| crystal | space group | theory | result |
|---|---|---|---|
| TaW | #146 | DFT-PBEsol | volume of the unit cell (hexagonal axes) 406.4 Å³; number of atoms in the cell 24 |
| CrFeP | #11 | DFT-r2SCAN | cell volume V 210.2 Å³; number of formula units Z 6; volume per atom 11.68 Å³ |